DFT results

When orthorhombic LaNi6Al6 (space group Immm, orthorhombic) is calculated with DFT-r2SCAN, the volume of the conventional unit cell (Z = 2) is 359.6 Å³.

When monoclinic Hg3STeSe (space group P21, monoclinic) is calculated with Stillinger-Weber (force field), the unit cell volume is 344.9 Å³, the number of formula units Z is 2 and the volume per atom is 28.74 Å³.

When orthorhombic W3Al (space group Immm, orthorhombic) is calculated with PET-OMAD-S (machine-learned potential), the unit cell volume (8 atoms) is 122.9 Å³.

We ran DFT-PBEsol on tetragonal CaPd2As2 (space group I4/mmm, tetragonal) and found that its unit cell volume is 186.3 Å³ and its number of formula units Z is 2.

We ran DFT-PBE on hexagonal ZrPCl (space group P63mc, hexagonal) and found that its cell volume is 168.5 Å³ and its number of atoms in the cell is 6.

We ran optB88-vdW on Li6Be3Si2Ge (space group Imm2) and found that its unit-cell volume (Z = 2) is 290.2 Å³.

We ran DFT-r2SCAN on K2AgPbF6 (space group P21/c) and found that its unit cell volume (20 atoms) is 351.0 Å³ and its volume per atom is 17.55 Å³.

When TaNbRe2 (space group C2/m) is calculated with DFT-r2SCAN, the conventional cell volume is 129.2 Å³, the number of atoms in the cell is 8 and the volume per atom is 16.15 Å³.

When Sn2S3Se (space group P3m1) is calculated with PET-OMAD-S+D3(BJ) (machine-learned potential), the unit cell volume is 130.4 Å³ and the number of formula units Z is 1.

We ran DFT-r2SCAN on tetragonal Cs2TeO4 (cesium tellurate) (space group I4/mmm, tetragonal) and found that its cell volume (14 atoms) is 255.5 Å³.

We ran DFT-HSE06 on monoclinic Li2ScSbS4 (space group P2/m, monoclinic) and found that its cell volume is 152.2 Å³ and its number of atoms in the cell is 8.

We ran SevenNet-0 (machine-learned potential) on cubic KI (potassium iodide) (space group Fm-3m, cubic) and found that its volume of the unit cell (8 atoms) is 373.2 Å³ and its volume per atom is 46.65 Å³.

We ran DFT-HSE06 on orthorhombic BaLa (space group Cmmm, orthorhombic) and found that its cell volume (Z = 2) is 195.5 Å³.

When monoclinic Ta2MoWSi2C6 (space group Cm, monoclinic) is calculated with SevenNet-l3i5 (machine-learned potential), the conventional cell volume (24 atoms) is 308.8 Å³.

When monoclinic ordered Ge1.5Si1.5P4 (space group Pm, monoclinic) is calculated with PET-OMat-S (machine-learned potential), the unit cell volume is 306.8 Å³ and the number of atoms in the cell is 14.

We ran PET-OMAD-S (machine-learned potential) on A15 Nb3Ir and found that its volume of the unit cell is 133.8 Å³, its number of atoms in the cell is 8 and its volume per atom is 16.72 Å³.